DFT results

Crystal & Space group & Case & Functional & Remark & Result \\
\hline
BaAu$_{2}$SbAs & P2$_{1}$/m & - & r²SCAN+rVV10 & - & field gradient Vzz (Ba) -2.77 ×10²¹ V/m²; field gradient's asymmetry (Ba) 0.41; quadrupole coupling size (Ba) 15.8 MHz; highest NQR line (Ba) 8.13 MHz; field gradient Vzz (Sb) -7.11 ×10²¹ V/m²; field gradient's asymmetry (Sb) 0.61 \\
Ta-Nb-Au compound TaNb$_{2}$Au & Cmmm & - & r2SCAN & metallic, and in good metals electrons carry most of the heat & bulk over shear modulus 3.21; longitudinal sound speed 4.47 km/s; transverse sound speed 2.10 km/s; mean sound speed 2.36 km/s; Debye temperature 270 K; minimum lattice thermal conductivity 0.71 W/(m K) \\
IrAsS & Pca21 & - & r2SCAN & - & electron mass (along c) 0.65 m_e; electron mass (along b) 0.66 m_e; electron mass (along a) 0.72 m_e \\
orthorhombic lithium magnesium nitride & - & interstitial H atom & the study of a defect in HSE06 (with r²SCAN+rVV10's lattice and size correction) & - & defect's acceptor level by HSE06, above the valence-band top 2.33 eV; defect's deepest level by HSE06, from the nearer band edge 1.16 eV; interstitial hydrogen's donor level below the conduction-band bottom, by HSE06 1.16 eV; formation energy of interstitial H⁺ at the valence-band top, from H2 gas, by HSE06 -0.65 eV \\
Ba2YCu5S6 & C2/m & - & HSE06 & - & electronic permittivity 6.41; refractive index 2.53; birefringence 0.130; reflectance below the gap 0.188; electronic polarisability 43.3 Å³ per formula unit \\
CrTi5N6 & C2/m & - & r2SCAN & - & states at the Fermi level per eV per atom of its element (Cr 3d) 0.26; states at the Fermi level per eV per atom of its element (Ti 3d) 0.60; states at the Fermi level per eV per atom of its element (N 2p) 0.083 \\
carbon disulfide & Cmce & at a pressure of 3 GPa & r²SCAN+D3(BJ) & - & volume 21 Å³/atom \\
Sr$_{3}$Sn$_{2}$Se$_{7}$ (strontium tin selenide) & P2$_{1}$/c & - & r²SCAN+rVV10 & - & magnetic moment 0.0 μB/atom \\
fibrous red phosphorus & P$\bar{1}$ & - & r²SCAN with spin–orbit coupling & - & undoped conductivity over relaxation time (best conducting, 900 K) 0.00015 ×10¹⁸ per Ω m s; undoped conductivity over relaxation time (second, 900 K) 0.00011 ×10¹⁸ per Ω m s; undoped conductivity over relaxation time (third, 900 K) 5.6e-05 ×10¹⁸ per Ω m s \\
C$_{6}$H$_{8}$P$_{2}$O$_{4}$ & P2$_{1}$/c & - & r²SCAN+D3(BJ) & - & density 1.470 g/cm³; mean distance to the nearest neighbour 1.145 Å; lattice constant a 3.854 Å; lattice constant b 7.243 Å; lattice constant c 16.92 Å; β of the conventional cell 99.63 ° \\
skutterudite Sn3Ir2Te3 & R-3 & - & HSE06 & - & calculated band gap 1.1 eV \\
C$_{3}$H$_{9}$ClGe & P2$_{1}$/m & at a pressure of 4 GPa & r²SCAN+D3(BJ) & - & electron effective mass 1.25 m_e \\